monoclinic W3CuAl2 (space group P2/m) by HSE => density of states within about 0.2 eV of the Fermi level 0.434 states/eV per atom
hexagonal LaY6Sc2 (space group P-62m) by r²SCAN => density 4.39 g/cm³
SrHf0.5Ti0.5O3/AgNb0.75Sb0.25O3 on AgNb0.75Sb0.25O3(001) by a dielectric-dependent hybrid+SOC (remark: this method failed a lab check: barrier for electrons) => electron barrier from the first layer into the second -1.495 eV
orthorhombic TaRh6Zn5 (space group Cmmm) by r²SCAN => net magnetic moment 0.0 μB/atom
orthorhombic Ca2Al3 (space group Fdd2) by r²SCAN => reflectance (450 nm) 58 %, reflectance (550 nm) 65 %, reflectance (633 nm) 67 %, reflectance (650 nm) 66 %
SbO2F (space group C2/c) by r²SCAN => mean on site force constant (Sb) 586 N/m, mean on site force constant (O) 263 N/m, mean on site force constant (F) 114 N/m
tetragonal Zr2AuZn2 (space group P4/mbm) by r²SCAN => field gradient Vzz (Zr) -9.08 ×10²¹ V/m², field gradient's asymmetry (Zr) 0.29, quadrupole coupling size (Zr) 38.6 MHz, highest NQR line (Zr) 11.4 MHz, field gradient Vzz (Zn) -2.02 ×10²¹ V/m², field gradient's asymmetry (Zn) 0.58
Fd-3m Si(110)/R-3c Ga2O3(01-12), fit 2 by r2SCAN+rVV10 with HSE06 band edges => valence offset (film less substrate) 3.90 eV, conduction offset (film less substrate) 0.383 eV; vs observed: the interface of Si with Ga2O3 (amorphous): valence band offset 3.5 eV (Si's edge is the higher, amorphous Ga2O3, by PLD, XPS Kraut method), conduction band offset 0.2 eV (Ga2O3's edge is the higher, amorphous Ga2O3, by PLD, XPS Kraut method)
Sc2ZrPdCu2Al3 (space group Amm2) by HSE (remark: doubtful: it relaxed to a cell whose proportions differ from the given one's by over 8%) => formation energy -0.6 eV/atom
rock-salt scandium bismuthide by r2SCAN+rVV10 => mean Bader basin volume (Sc) 12.7 Å³, mean Bader basin volume (Bi) 40.8 Å³
orthorhombic Rb3InSb2 (space group Ibam) by r2SCAN+rVV10 => mean electron effective mass 0.17 m_e
monoclinic Fe4(PO4)3 (space group C2/c) by r2SCAN+U => computed band gap 0.4 eV
monoclinic Sc6GeAs2S3 (space group C2/m) by r²SCAN => unscreened plasma energy of free electrons 4.25 eV, least unscreened plasma energy over polarisations 4.19 eV, lowest plasmon 18.09 eV, sunlight absorbed by an opaque piece 59 %, daylight through a 10 nm film 41 %, width of hyperbolic range 0.00 eV
P-3m1 BaMg2Sb2(0001) on P3221 SiO2(01-11) by r2SCAN+rVV10 => shortest distance across 1.84 Å
trigonal Rb3Ce(AsO4)2 (space group P-3m1) by r2SCAN+U => other spins edge below the valence band top 2.50 eV, other spins edge above the conduction band bottom 0.13 eV
tetragonal Y2CoIr3Ga4 (space group P-4m2) by r²SCAN => net magnetic moment 0.0 μB/atom